DFT results

1. AgBSe2 (I-42d): r2SCAN meta-GGA unit cell volume 305.7 Å³, number of formula units Z 4